Simulation summary

| crystal | method | result |
|---|---|---|
| SrN₆ (113) covered by TaAs₂ (201̄) | r²SCAN+rVV10 | shortest interfacial contact distance 2.16 Å; interface dipole barrier 1.21 eV |
| SiO₂ (101) (P4₁2₁2) covered by Pd₂B (101) | r²SCAN+rVV10 | shortest interfacial contact distance 1.34 Å |
| P42/nmc HfO2(001) on C2/m In2Ge2O7(010) | r²SCAN+rVV10 | shortest interfacial contact distance 2.06 Å |
| Fm-3m TaC(100) on P63/mmc GaSe(0001) | r²SCAN+rVV10 | shortest interfacial contact distance 2.94 Å; interface dipole barrier -0.0765 eV |